Compound	Space group	Case	Functional	Remark	Result	experimental value
MnAgF3	Pnma	-	r2SCAN+rVV10	-	maximum altermagnetic spin splitting 0.02 eV; avg. altermagnetic splitting ΔE$_{avg}$ 0.003 eV; energy of the lowest non-altermagnetic order relative to the lowest altermagnetic order 13.4 meV per magnetic atom	-
MoPt$_{2}$	Immm, No. 71	-	DFT (PBEsol)	-	bulk elastic modulus 308 GPa	-
Ac$_{2}$O$_{2}$Se	Amm2, No. 38	-	DFT (PBE)	-	density ρ 7.63 g/cc; energy above the convex hull of competing phases 16 meV atom⁻¹; atomisation energy per atom 6.27 eV per atom	-
ThMn2Al3	P6/mmm	double counting: fixed, kelvin: 600	PBEsol+DMFT at 600 K with a fixed double counting	-	smaller of the magnetic-ion shares of the valence and conduction band edge states in DMFT, taken as 0 when no gap exists or a wide band sets it 0.0 %	-
L21 MgNi$_{2}$Sn	-	-	PET-OMAD-S (machine-learned potential)	-	v$_{L}$ (polycrystal) 4.931 km/s; polycrystalline transverse sound velocity 2.535 km/s; Debye temperature Θ$_{D}$ from the average sound velocity 349.5 K	-
AlB2-type tantalum diboride	P6/mmm, No. 191	applied [1$\bar{1}$00]–[0001] shear of +1.8%	MACE-MPA-0 (machine-learned potential)	-	lowest Γ-point phonon frequency excluding acoustic modes (imaginary reported as negative) 367.1 cm^-1	-
half-Heusler LiCaP	F$\bar{4}$3m, No. 216	-	hybrid DFT (HSE06)	-	calculated E$_{gap}$ 2.59 eV	-
HgP2	P-3m1	-	r2SCAN+D4	-	mean atomic volume 23.1 Å3/atom	-
LiBiCdCl$_{6}$	R3, No. 146	-	r2SCAN+rVV10	-	density ρ 3.98 g/cc; atomisation energy per atom 2.97 eV per atom	-
sulvanite Cu$_{3}$NbTe$_{4}$	P$\bar{4}$3m, No. 215	-	PET-OMAD-S (machine-learned potential)	-	bulk elastic modulus 34 GPa	-
ullmannite nickel antimonide sulfide	-	-	r2SCAN+rVV10	-	net magnetization 0.00 Bohr magnetons per atom	-
copper zinc tin selenide	Pmm2, No. 25	temperature: 600	a constant relaxation time in r2SCAN with spin-orbit coupling	-	undoped Seebeck coefficient at 600 K -53 μV K⁻¹	-
LiCa$_{2}$Pt	Fm$\bar{3}$m, No. 225	-	DFT (r2SCAN)	-	net magnetization 0.00 Bohr magnetons per atom	-
CaSbTe$_{2}$	P4/mmm, No. 123	-	r2SCAN+rVV10	-	mean atomic volume 31.6 Å3/atom	-
B2 MgAu	Pm$\bar{3}$m, No. 221	-1.6% strain applied along the [001] axis	DFT (PBEsol)	-	lowest Γ-point phonon frequency excluding acoustic modes (imaginary reported as negative) 202.7 cm^-1; phonon-limited basal-plane resistivity at room temperature 5.721 μΩ cm; phonon contribution to the c-axis resistivity at room temperature 5.751 μΩ cm; electron-phonon interaction constant lambda 0.372; mean free path of electrons at room temperature 16.42 nm	-
EuPdP	P63/mmc	-	DFT (r2SCAN)	-	density ρ 7.76 g/cc; atomisation energy per atom 4.44 eV per atom; density of states at the Fermi level 1.26 per eV per atom	-
HfVGaC	P$\bar{6}$m2, No. 187	-	phonons alone in PBEsol, at 300 K	-	300 K mean free path of conduction electrons 4.1 nm	-
TaN	P-62m	+1.5% shear strain between [11-20] and [1-100]	DFT (PBEsol)	-	electrical resistivity at 300 K 10.8 μΩ cm	unstrained TaN (ε, P-62m): resistivity = 128 μΩ cm
Lu$_{5}$IrPb$_{2}$	I4/mcm, No. 140	-	DFT (r2SCAN)	-	ΔH$_{f}$ -0.71 eV per atom	-
ScTi$_{3}$Fe$_{8}$	P3m1, No. 156	-	DFT (r2SCAN)	-	mean atomic volume 13.7 Å3/atom	-
K$_{2}$PtP$_{2}$	Cmcm, No. 63	-	DFT (PBE)	-	mean atomic volume 28.0 Å3/atom	-
L12 AuCu3	Pm-3m	-	DFT (PBEsol)	without LO-TO splitting	ω$_{max}$(Γ) 227 cm^-1	-
ZrAu$_{2}$Cd	Fm$\bar{3}$m, No. 225	-	PBEsol with the coupling to phonons	-	Sommerfeld constant γ 5.68 mJ/(mol K²)	-
CuPtTe3	R3m	-	DFT (PBE)	-	mean atomic volume 26.2 Å3/atom	-
Al5Pt3CoRu	Amm2	-	DFT (PBE)	-	ΔH$_{f}$ -0.85 eV per atom	-
NaHF(BF4)	Cc	-	DFT (r2SCAN)	-	density ρ 2.27 g/cc; energy above the convex hull of competing phases 17 meV atom⁻¹; atomisation energy per atom 4.53 eV per atom	-
CrB-type yttrium monosilicide	-	(010)-oriented surface	DFT (r2SCAN)	-	γ$_{surf}$ 1.09 J m⁻²	-
zinc aluminate spinel	-	-	rigid-ion Morse (force field)	-	bulk elastic modulus 227 GPa	bulk modulus = 201.7 GPa
rock-salt ZrC	Fm-3m	+1.5% biaxial strain in the (001) plane	PET-OMAD-S (machine-learned potential)	-	lowest Γ-point phonon frequency excluding acoustic modes (imaginary reported as negative) 362.0 cm^-1	-
SrCdSbP	P4/nmm, No. 129	-	r2SCAN+rVV10	-	net magnetization 0.00 Bohr magnetons per atom	-
2H-carborundum	P6$_{3}$mc, No. 186	-	DFT (PBE)	-	calculated smallest direct gap 3.95 eV	SiC (cubic, F-43m): smallest direct gap = 6.0 eV (300 K)
K$_{2}$Ba$_{2}$W$_{3}$O$_{12}$	C2, No. 5	-	hybrid DFT (HSE06)	-	calculated smallest direct gap 6.08 eV	-